YNiPb in Pnma, orthorhombic / r²SCAN / optical reflectivity R at 450 nm: 43 % / optical reflectivity R at 550 nm: 44 % / optical reflectivity R at 633 nm: 46 % / optical reflectivity R at 650 nm: 47 %